Formula; Space group; Theory; Result
lithium zinc silicate (Li2ZnSiO4); C2221; DFT-r2SCAN; cell volume V (Z = 4) 337.6 Å³
NaMnZnIn14As16; C2; DFT-r2SCAN; "volume of the conventional unit cell 1808 Å³; number of atoms in the cell 66"
AuZnSb; F-43m; DFT-r2SCAN; "volume of the unit cell 260.3 Å³; number of formula units Z 4; volume per atom 21.69 Å³"
CrV2O5; Cc; DFT-HSE06; conventional cell volume (32 atoms) 321.9 Å³